Simulation summary

[DFT-LDA] NiZnGa (P42/mmc): E_form = -0.30 eV per atom